Na2AlGaSe4 (I-4); DFT-LDA (remark: doubtful: it includes the strain energy of another functional's geometry); enthalpy of mixing ΔH_mix from the I-42d end members NaAlSe2 and NaGaSe2 0.588 meV/atom